First-principles data

Formula  Space group  Theory  Lowest ω_opt(Γ) (< 0 if imaginary) [cm^-1]  Average linear thermal expansion coefficient at 300 K [ppm/K]  Grüneisen parameter at 300 K  Heat capacity at constant pressure (300 K) [J/(mol K)]  Standard entropy at 298.15 K [J/(mol K)]
CsAuS  Cmcm  DFT (PBEsol)  26.30  39.14  1.362  74.58  147.57